DFT results

Task: estimate the MACE-MPA-0 (machine-learned potential) result for ZnCd₂Se₂Te (space group P3m1, No. 156).
Answer: unit-cell volume 179.9 Å³, number of formula units Z 1 and volume per atom 29.98 Å³

Task: estimate the HISS result for FeCoB₂ (space group Imm2, No. 44) (remark: doubtful: a missing or small moment may come from starting with too little spin, or none).
Answer: unit cell volume (8 atoms) 63.84 Å³

Task: estimate the DFT (r2SCAN) result for La₂CuGa (space group P4/mmm, No. 123).
Answer: unit-cell volume (Z = 1) 102.2 Å³

Q: What does PET-OMAD-S (machine-learned potential) give for Li4I3Cl (space group Pm-3m)?
A: The unit cell volume (8 atoms) is 189.6 Å³ and the volume per atom is 23.70 Å³.

Q: What does PET-MAD-S 1.6 (machine-learned potential) give for Sr2BaPBi (space group P4/mmm)?
A: The volume of the conventional unit cell is 203.2 Å³, the number of formula units Z is 1 and the volume per atom is 40.64 Å³.

Task: estimate the PET-OMAD-S (machine-learned potential) result for La2Pt2In (space group P4/mbm).
Answer: volume of the unit cell (Z = 2) 240.7 Å³

Task: estimate the r²SCAN+rVV10 result for Hf5Sn7O24 (space group P1).
Answer: unit cell volume 430.2 Å³ and number of atoms in the cell 36

Task: estimate the DFT (r2SCAN) result for CsBiSbF7 (space group P1).
Answer: unit cell volume (Z = 1) 195.6 Å³

Q: What does r²SCAN+rVV10 give for AsP (space group Cmc2₁, No. 36)?
A: The volume of the conventional unit cell is 172.9 Å³ and the number of formula units Z is 4.

Q: What does DFT (r2SCAN) give for SnB2S4 (space group P21/c)?
A: The unit-cell volume is 525.8 Å³ and the number of formula units Z is 4.

Task: estimate the DFT (r2SCAN) result for W2CSi (space group P-6m2).
Answer: unit cell volume (4 atoms) 50.20 Å³

Q: What does DFT-PBE give for wurtzite gallium nitride (space group P6₃mc, No. 186)?
A: The cell volume V is 47.06 Å³ and the number of atoms in the cell is 4.

Q: What does DFT-PBEsol give for In₇AlP₈ (space group F4̄3m, No. 216)?
A: The unit cell volume is 1582 Å³ and the number of formula units Z is 4.

Task: estimate the DFT-PBEsol result for Be3Zn2Te5 (space group R3m).
Answer: volume of the conventional unit cell (hexagonal axes, Z = 3) 731.1 Å³ and volume per atom 24.37 Å³

Q: What does PET-OMat-S+D3(BJ) (machine-learned potential) give for 3R-MoS2 (space group R3m)?
A: The volume of the unit cell (hexagonal axes) is 157.1 Å³ and the number of atoms in the cell is 9.

Q: What does DFT-PBEsol give for Na₂Li₂ZrO₄ (space group C2/m, No. 12)?
A: The cell volume is 216.7 Å³ and the number of formula units Z is 2.